Computed values

r2SCAN gives Rh14Sr5B10 (space group No. 69) a volume of the unit cell of 1596 Å³ and a number of formula units Z of 4. HSE06+D3 predicts that In7TlSb24S48 (space group No. 8) has a volume of the unit cell of 3899 Å³, a number of formula units Z of 2 and a volume per atom of 24.37 Å³. MACE-MPA-0 (machine-learned potential) gives ScGa3O6 (space group No. 8) a volume of the unit cell of 231.0 Å³ and a number of formula units Z of 2. r2SCAN predicts that MoW4NbC6 (space group No. 187) has a volume of the unit cell (Z = 1) of 126.9 Å³.